Calculated properties

| Crystal | Space group | Theory | Remark | Result |
|---|---|---|---|---|
| rutile NbO2 | - | r2SCAN+rVV10 | - | unit cell volume 70.32 Å³; number of atoms in the cell 6 |
| hexagonal SrNiO3 | P63/mmc | HSE06 hybrid DFT | - | unit-cell volume 118.8 Å³; number of formula units Z 2 |
| TaAs | I41md | r2SCAN meta-GGA | - | volume of the conventional unit cell 139.2 Å³; number of formula units Z 4; volume per atom 17.40 Å³ |
| AgCa2 | Pnma | r2SCAN meta-GGA | - | unit-cell volume 365.6 Å³; number of formula units Z 4 |
| PCl3 | P63 | PET-MAD-S 1.6+D3(BJ) (machine-learned potential) | - | cell volume (8 atoms) 234.9 Å³; volume per atom 29.36 Å³ |
| CrIrTe4 | C2/m | r2SCAN+rVV10 | - | volume of the unit cell (Z = 2) 302.3 Å³ |
| VTaCSi | P-3m1 | DFT (PBEsol) | - | volume of the conventional unit cell (8 atoms) 98.47 Å³; volume per atom 12.31 Å³ |
| Cr4ZnGeC2 | P-6m2 | r2SCAN meta-GGA | - | conventional cell volume 96.08 Å³; number of atoms in the cell 8 |
| ScYCSe | P-6m2 | MS1 | - | volume of the unit cell (Z = 2) 148.2 Å³ |
| δ-MoN | P63mc | DFT (PBEsol) | - | volume of the conventional unit cell 156.9 Å³; number of formula units Z 8 |
| AlInSb2 | Cm | DFT (PBEsol) | - | conventional cell volume 607.4 Å³; number of formula units Z 6; volume per atom 25.31 Å³ |
| NbTaLi2O6 | R-3 | PET-OMat-S (machine-learned potential) | - | cell volume V (hexagonal axes, 30 atoms) 328.6 Å³ |
| TaSbO5 | I4mm | DFT (PBE) | - | unit cell volume (Z = 2) 265.3 Å³ |
| Ga2Al4P3Bi3 | P-4m2 | PET-MAD-S 1.6+D3(BJ) (machine-learned potential) | - | conventional cell volume (Z = 1) 304.6 Å³; volume per atom 25.38 Å³ |
| ZnNa2S2 | Ibam | r2SCAN+rVV10 | - | conventional cell volume 407.4 Å³; number of atoms in the cell 20 |
| ZnSr | R-3m | r2SCAN+rVV10 | - | volume of the unit cell (hexagonal axes, Z = 6) 406.2 Å³ |
| TiS2 | Pca21 | MACE-MPA-0 (machine-learned potential) | - | unit-cell volume 206.1 Å³; number of formula units Z 4 |
| B2AsSb | P-4m2 | DFT (PBE) | - | conventional cell volume (4 atoms) 64.15 Å³ |
| FeCoSi | P63/mmc | PET-OMat-S (machine-learned potential) | - | cell volume 66.53 Å³; number of atoms in the cell 6 |
| HgCu2SiS2TeSe | P1 | r2SCAN meta-GGA | - | unit cell volume 176.7 Å³; number of atoms in the cell 8 |
| WZnBa2O6 | Fm-3m | rVV10 | - | cell volume V 555.6 Å³; number of atoms in the cell 40 |
| ZnRhNi2 | Cmmm | r2SCAN meta-GGA | - | unit-cell volume (Z = 2) 95.52 Å³; volume per atom 11.94 Å³ |
| YMg2 | I4/mmm | PET-OMAD-S (machine-learned potential) | doubtful: it relaxed to a cell whose proportions differ from the given one's by over 8% | unit cell volume (6 atoms) 151.2 Å³; volume per atom 25.20 Å³ |
| Ti2Cr2C3N | R-3m | r2SCAN meta-GGA | - | volume of the unit cell (hexagonal axes, Z = 3) 216.3 Å³; volume per atom 9.014 Å³ |
| Sn2OHCl2F3 | C2/m | r2SCAN+rVV10 | - | unit cell volume (36 atoms) 635.0 Å³ |
| MgY2Se4 | Ama2 | r2SCAN meta-GGA | - | unit cell volume 930.8 Å³; number of formula units Z 4 |
| ZnCdCuO3 | P-3m1 | r2SCAN+rVV10 | - | cell volume 126.3 Å³; number of atoms in the cell 12 |
| PtNbTa | Fmmm | r2SCAN meta-GGA | - | cell volume (Z = 8) 423.5 Å³; volume per atom 17.64 Å³ |
| hexagonal WO3 | P6/mmm | DFT (PBE) | - | unit cell volume 183.7 Å³; number of formula units Z 3 |
| NbTaS | P4mm | rVV10 | - | unit cell volume (Z = 2) 107.4 Å³; volume per atom 17.90 Å³ |
| AlFeGe | Fddd | r2SCAN meta-GGA | - | volume of the conventional unit cell 683.5 Å³; number of formula units Z 16; volume per atom 14.24 Å³ |
| BiYO2S | P21/m | r2SCAN meta-GGA | - | conventional cell volume (10 atoms) 183.9 Å³; volume per atom 18.39 Å³ |